Computed values

1. Sr2MgAu3Ge4 (space group P-4m2): r²SCAN bare Drude plasma energy 4.25 eV, minimum Drude plasma frequency over polarization directions 3.06 eV, lowest volume plasmon energy Ep 12.84 eV, Q_LSP (−ε′/ε″) at 633 nm 0.21, solar-weighted absorptance of an optically thick sample 42 %, daylight transmission at 10 nm thickness 40 %
2. Pt5GaSi (space group P4/mmm): r²SCAN bare Drude plasma energy 4.44 eV, minimum Drude plasma frequency over polarization directions 4.37 eV, lowest volume plasmon energy Ep 17.17 eV, Q_LSP (−ε′/ε″) at 633 nm 0.10, solar-weighted absorptance of an optically thick sample 39 %, daylight transmission at 10 nm thickness 16 %
3. LaPtGeO (space group P4/nmm): r²SCAN bare Drude plasma energy 4.22 eV, minimum Drude plasma frequency over polarization directions 0.41 eV, lowest volume plasmon energy Ep 14.06 eV, threshold photon energy ħω_ib for interband absorption 0.30 eV, solar-weighted absorptance of an optically thick sample 55 %, daylight transmission at 10 nm thickness 45 %
4. ScHf4Zr3N8 (space group R-3m): r²SCAN bare Drude plasma energy 6.96 eV, lowest volume plasmon energy Ep 3.14 eV, spectral width of the transmission window above the plasmon 0.09 eV, Q_LSP (−ε′/ε″) at 633 nm 8.1, solar-weighted absorptance of an optically thick sample 12 %, daylight transmission at 10 nm thickness 69 %